First-principles data

r²SCAN+rVV10 gives BeO(10-10) [P63mc] covered by CdGeAs2(110) [I-42d] an interfacial work of separation of 0.641 J m-2, a shortest distance across the interface of 2.15 Å and an interfacial dipole of 0.492 eV.
r²SCAN+rVV10 predicts that BeTe(110) [F-43m] covered by HfC(100) [Fm-3m] (remark: this method failed a lab check: work of separation) has an interfacial work of separation of 0.77 J m-2.
r²SCAN+rVV10 gives Ni(001) on top of diamond-type C(111) (remark: this method failed its lab check) an interfacial work of separation of 2.48 J m-2, a work of adhesion (lesser of the work of separation and twice the metal surface energy) of 2.48 J m-2 and a Young's contact angle of 99 degrees. Experimentally, Ni on C (graphite) has a work of adhesion of 2.63 J/m² (1823 K, liquid metal, contact angle).
r²SCAN+rVV10 gives SrNbO3(010) [Pnma] covered by LaRu2(100) [Fd-3m] an interfacial work of separation of 2.90 J m-2, a shortest distance across the interface of 2.14 Å and a contact potential difference (CPD) of 1.78 eV.
r²SCAN+rVV10 gives TlF(100) [Pbcm] covered by Hf3Te2(001) [I4/mmm] (remark: this method failed a lab check: work of separation) an interfacial work of separation of 0.39 J m-2.
r²SCAN+rVV10 predicts that Rh2S3(100) [Pbcn] covered by KZnF3(110) [Pm-3m] has an interfacial work of separation of 0.72 J m-2, a shortest distance across the interface of 2.16 Å and an interfacial dipole of -0.33 eV.
r²SCAN+rVV10 predicts that Pm-3m VTc(110) on P63/mmc Hf3Al3C5(0001) has an interfacial work of separation of 3.80 J m-2, a shortest distance across the interface of 2.54 Å and a contact potential difference (CPD) of 1.77 eV.
r²SCAN+rVV10 gives Cc Ga2Se3(010) on F-43m GaN(110) an interfacial work of separation of 0.86 J m-2, a shortest distance across the interface of 1.92 Å and an interfacial dipole of -0.22 eV.
r²SCAN+rVV10 gives Ba2NF(0001) [R-3m] covered by Pd3P2S8(0001) [P-3m1] an interfacial work of separation of 0.276 J m-2 and a shortest distance across the interface of 3.08 Å.
r²SCAN+rVV10 gives WC(11-20) [P-6m2] covered by InBi(001) [P4/nmm] an interfacial work of separation of 1.93 J m-2, a shortest distance across the interface of 2.31 Å and a contact potential difference (CPD) of -0.407 eV.
r²SCAN+rVV10 gives LaCuO2(01-12) [R-3m] covered by Cu2HgGeS4(001) [I-42m] an interfacial work of separation of 0.60 J m-2, a shortest distance across the interface of 1.95 Å and an interfacial dipole of 0.70 eV.
r²SCAN+rVV10 predicts that P42/mnm TaO2(110) on P63mc AlN(11-20) (remark: this method failed a lab check: work of separation) has an interfacial work of separation of 1.48 J m-2.